Cs₂TcP₂ in Ibam / r2SCAN+rVV10 / states at the Fermi level per eV per atom of its element (Tc 4d): 1.43 / states at the Fermi level per eV per atom of its element (P 3p): 0.52
La₂Au₃Al₆ in P6̄2m / DFT-r2SCAN / states at the Fermi level per eV per atom of its element (La 5d): 1.07 / states at the Fermi level per eV per atom of its element (La 4f): 0.11 / states at the Fermi level per eV per atom of its element (Au 5d): 0.089 / states at the Fermi level per eV per atom of its element (Al 3p): 0.49
Hf₂CrCo₃ in R3̄m / DFT-r2SCAN / states at the Fermi level per eV per atom of its element (Hf 5d): 0.61 / states at the Fermi level per eV per atom of its element (Cr 3d): 1.01 / states at the Fermi level per eV per atom of its element (Co 3d): 0.67
La₂NiSi₂ in C2/m / DFT-r2SCAN / states at the Fermi level per eV per atom of its element (La 5d): 0.59 / states at the Fermi level per eV per atom of its element (La 4f): 0.054 / states at the Fermi level per eV per atom of its element (Ni 3d): 0.33 / states at the Fermi level per eV per atom of its element (Si 3p): 0.18
Ta₂Pt₉Zn in P4/mmm / DFT-r2SCAN / states at the Fermi level per eV per atom of its element (Ta 5d): 0.14 / states at the Fermi level per eV per atom of its element (Pt 5d): 0.057 / states at the Fermi level per eV per atom of its element (Zn 3d): 0.00
Mg₃Ga₁₁ in Immm / DFT-r2SCAN / states at the Fermi level per eV per atom of its element (Ga 4s): 0.10 / states at the Fermi level per eV per atom of its element (Ga 4p): 0.26
MgNb₄Se₈ in C2/m / DFT-r2SCAN / states at the Fermi level per eV per atom of its element (Nb 4d): 0.095 / states at the Fermi level per eV per atom of its element (Se 4p): 0.015
Ta₆MoFe₅ in Cmmm / DFT-r2SCAN / states at the Fermi level per eV per atom of its element (Ta 5d): 0.61 / states at the Fermi level per eV per atom of its element (Mo 4d): 0.28 / states at the Fermi level per eV per atom of its element (Fe 3d): 0.59
Pd2Pt3Ag in P-3m1 / DFT-r2SCAN / states at the Fermi level per eV per atom of its element (Pd 4d): 1.69 / states at the Fermi level per eV per atom of its element (Pt 5d): 1.28 / states at the Fermi level per eV per atom of its element (Ag 4d): 0.10
La₂Pt₄Al₃Si in P4̄m2 / DFT-r2SCAN / states at the Fermi level per eV per atom of its element (La 5d): 0.72 / states at the Fermi level per eV per atom of its element (La 4f): 0.074 / states at the Fermi level per eV per atom of its element (Pt 5d): 0.31 / states at the Fermi level per eV per atom of its element (Al 3p): 0.53 / states at the Fermi level per eV per atom of its element (Si 3p): 0.23
BaScZn₂ in P4/mmm / DFT-r2SCAN / states at the Fermi level per eV per atom of its element (Ba 5d): 0.58 / states at the Fermi level per eV per atom of its element (Sc 3d): 1.02 / states at the Fermi level per eV per atom of its element (Zn 3d): 0.010
Ag₂Zn₂Ga in C2/c / DFT-r2SCAN / states at the Fermi level per eV per atom of its element (Ag 4d): 0.045 / states at the Fermi level per eV per atom of its element (Zn 3d): 0.006 / states at the Fermi level per eV per atom of its element (Ga 4s): 0.079 / states at the Fermi level per eV per atom of its element (Ga 4p): 0.39